Simulation summary

Formula; Space group; System; Theory; Result
indium tantalum chloride (InTaCl3); R-3; -; r2SCAN meta-GGA; bulk modulus 18 GPa
Nb1 Se1 Te1; -; two-dimensional crystal; r2SCAN+rVV10; density of states within about 0.2 eV of the Fermi level 0.995 states/eV per atom
CaLa2Mn3O9; P-3c1; -; r2SCAN+U; net moment 0.73 μB/atom
Cd3 Fe4 Ga4 Mn1 S16; P1; -; HSE06 hybrid DFT; calculated band gap 2.29 eV